At the r²SCAN level, CsCl-type TbTl shows an absorption cross section per unit volume of a small sphere in water from 400 to 700 nm of 15 μm²/μm³ and an absorption cross section per unit volume of a small sphere in water from 700 to 1350 nm of 3.9 μm²/μm³.
At the r²SCAN level, Pt12In3Ge (P4/mmm) shows an absorption cross section per unit volume of a small sphere in water from 400 to 700 nm of 10 μm²/μm³ and an absorption cross section per unit volume of a small sphere in water from 700 to 1350 nm of 3.0 μm²/μm³.